1. GeSi3 (space group C2/m): GGA-PBEsol cell volume V 330.3 Å³, number of formula units Z 4